Calculated properties

We ran r2SCAN+rVV10 on BeZn4S5 (space group I-4m2) and found that its cell volume V (Z = 2) is 365.8 Å³.

We ran r2SCAN on SrCaPb (space group Pnma) and found that its cell volume V (12 atoms) is 428.6 Å³ and its volume per atom is 35.72 Å³.

When Rh₂TiHfBa₂Sb₄ (space group C222) is calculated with PET-OMAD-S (machine-learned potential), the cell volume V is 512.2 Å³, the number of formula units Z is 2 and the volume per atom is 25.61 Å³.

We ran r2SCAN on In2CuAu (space group Amm2) and found that its cell volume V is 157.6 Å³, its number of formula units Z is 2 and its volume per atom is 19.70 Å³.

When Mn2InAl (space group P4/mmm) is calculated with r2SCAN (remark: doubtful), the cell volume V (4 atoms) is 64.61 Å³.

We ran r2SCAN on IrBaLiF₆ (space group P2₁/c) and found that its cell volume V is 501.8 Å³ and its number of atoms in the cell is 36.

When double perovskite WMgBa₂O₆ is calculated with optB88-vdW, the cell volume V is 538.8 Å³ and the number of formula units Z is 4.

When HfPbBa₂O₆ (space group R-3) is calculated with PBEsol, the cell volume V (hexagonal axes, 30 atoms) is 447.0 Å³.

We ran LDA on Bi₄PO₄I (space group C2/m) and found that its cell volume V is 383.2 Å³ and its number of atoms in the cell is 20.

We ran r2SCAN+rVV10 on KGeSb (space group R-3m) and found that its cell volume V (hexagonal axes) is 567.5 Å³ and its number of formula units Z is 6.

When ordered In₀.₅Ga₁.₅O₃ (space group R3) is calculated with SevenNet-l3i5 (machine-learned potential), the cell volume V (hexagonal axes) is 324.3 Å³ and the number of atoms in the cell is 30.

When RbFr₄Br₅ (space group Immm) is calculated with r2SCAN+rVV10, the cell volume V (Z = 2) is 960.4 Å³ and the volume per atom is 48.02 Å³.